According to DFT-r2SCAN, Sc$_2$Ir$_{12}$Si$_7$ (P-6, No. 174) has a total spin moment per formula unit of 0.00 μB.

At the r2SCAN+rVV10 level, PtIn$_{32}$Sb$_{31}$ (Cm, No. 8) shows a total spin moment per formula unit of 0.00 μB.

At the HSE06+D3 level, TlAg2NbSe4 (I-42m) shows a total spin moment per formula unit of 0.00 μB.

At the DFT-r2SCAN level, Fe5Al3B2 (P4/mbm) shows a total spin moment per formula unit of 0.00 μB.